Computed values

PBEsol gives monoclinic B2AsP (space group Cm) a unit cell volume of 200.8 Å³, a number of atoms in the cell of 16 and a volume per atom of 12.55 Å³.

PBEsol predicts that trigonal Al2BAs3 (space group P3m1) has a unit cell volume of 119.0 Å³ and a number of atoms in the cell of 6.